Simulation summary

Q: What does DFT-r2SCAN give for NaLaMgPoO6 (P2_1/m)?
A: The distance to the convex hull is 10 meV/atom, the E_coh per atom is 4.76 eV/atom, the ρ is 6.33 g/cm^3 and the formation energy E_f calculated with spin–orbit coupling (SOC) is -2.092 eV/atom.

Q: What does DFT-r2SCAN give for HfTi2O6 (C2/m)?
A: The distance to the convex hull is 62 meV/atom, the E_coh per atom is 7.06 eV/atom, the ρ is 5.95 g/cm^3 and the formation energy E_f calculated with spin–orbit coupling (SOC) is -3.421 eV/atom.

Q: What does r2SCAN+rVV10 give for Ba2CeUS6 (P2_1/c)?
A: The distance to the convex hull is 0.0 meV/atom, the E_coh per atom is 5.53 eV/atom, the ρ is 4.95 g/cm^3 and the formation energy E_f calculated with spin–orbit coupling (SOC) is -2.213 eV/atom.

Q: What does r2SCAN+U give for Zn2FeNpO6 (P-1)?
A: The distance to the convex hull is 104 meV/atom, the ρ is 7.28 g/cm^3 and the formation energy E_f calculated with spin–orbit coupling (SOC) is -2.231 eV/atom.

Task: estimate the DFT-r2SCAN result for Zr2N2Te (Immm).
Answer: distance to the convex hull 18 meV/atom, E_coh per atom 6.28 eV/atom, ρ 5.71 g/cm^3 and formation energy E_f calculated with spin–orbit coupling (SOC) -1.632 eV/atom

Q: What does r2SCAN+U give for Li2Ni2PtO6 (C2/m)?
A: The distance to the convex hull is 47 meV/atom, the ρ is 6.47 g/cm^3 and the formation energy E_f calculated with spin–orbit coupling (SOC) is -1.296 eV/atom.

Task: estimate the DFT-r2SCAN result for sodium silicide (C2/c).
Answer: distance to the convex hull 0.0 meV/atom, E_coh per atom 2.94 eV/atom and ρ 1.79 g/cm^3

Q: What does r2SCAN+U give for LiBaCeO3 (Cmcm)?
A: The distance to the convex hull is 18 meV/atom and the ρ is 5.73 g/cm^3.